First-principles data

Q: What does r2SCAN+D3(BJ) give for In2Ga2S3Se (R3m) (+1% biaxial strain in the (0001) plane)?
A: The lowest optical phonon at the zone centre (negative if imaginary) is 21.11 cm⁻¹.

Q: What does DFT (PBEsol) give for AgYSeS (P3m1, #156)?
A: The lowest optical phonon at the zone centre (negative if imaginary) is 15.58 cm⁻¹.

Q: What does r2SCAN+rVV10 give for Ge<sub>2</sub>BiSbS<sub>5</sub> (R3m, #160)?
A: The lowest optical phonon at the zone centre (negative if imaginary) is 31.69 cm⁻¹.

Task: estimate the MACE-MPA-0 (machine-learned potential) result for PdTaTi<sub>2</sub> (P4/mmm, #123).
Answer: lowest optical phonon at the zone centre (negative if imaginary) 118.8 cm⁻¹

Task: estimate the PET-OMat-S (machine-learned potential) result for Mo<sub>5</sub>La (P4/mmm, #123).
Answer: lowest optical phonon at the zone centre (negative if imaginary) 70.24 cm⁻¹

Task: estimate the DFT-LDA result for Cu<sub>3</sub>AsSe<sub>4</sub> (P-43m, #215) (at 0.5 GPa).
Answer: lowest optical phonon at the zone centre (negative if imaginary) 52.29 cm⁻¹

Task: estimate the r2SCAN+rVV10 result for thallium(I) oxide (Tl<sub>2</sub>O) (P-3m1, #164).
Answer: lowest optical phonon at the zone centre (negative if imaginary) 44.62 cm⁻¹

Q: What does BEEF-vdW give for Ge<sub>3</sub>Si<sub>2</sub>C (I-4m2, #119)?
A: The lowest optical phonon at the zone centre (negative if imaginary) is 89.23 cm⁻¹.

Q: What does DFT (PBEsol) give for YTlSe2 (P63/mmc) (+2% biaxial strain in the (0001) plane)?
A: The lowest optical phonon at the zone centre (negative if imaginary) is 35.09 cm⁻¹, the mean electronic relative permittivity is 8.379, the long-wavelength refractive index (mean over directions) is 2.895 and the birefringence (extraordinary less ordinary index) is 0.117.

Q: What does r2SCAN+D3(BJ) give for GeCl<sub>3</sub> (R-3, #148) (on the lattice of SiCl3)?
A: The lowest optical phonon at the zone centre (negative if imaginary) is 41.13 cm⁻¹.

Q: What does DFT-LDA give for ReSi (P213)?
A: The lowest optical phonon at the zone centre (negative if imaginary) is 129.6 cm⁻¹.

Q: What does r2SCAN meta-GGA give for ZnSrSb (C2/m, #12)?
A: The lowest optical phonon at the zone centre (negative if imaginary) is 72.98 cm⁻¹.